Simulation summary

Li4NCl (R-3m); r²SCAN; vibrational free energy at 50 K: 64 meV atom⁻¹; vibrational free energy at 100 K: 63 meV atom⁻¹; vibrational free energy at 200 K: 55 meV atom⁻¹; vibrational free energy at 298 K: 39 meV atom⁻¹; vibrational free energy at 600 K: -46 meV atom⁻¹; vibrational free energy at 1000 K: -214 meV atom⁻¹
hexagonal ScB2(0001) grown on hexagonal CdSe(10-10); r2SCAN+rVV10 (remark: this method failed a lab check: work of separation); work of separation: 1.82 J/m^2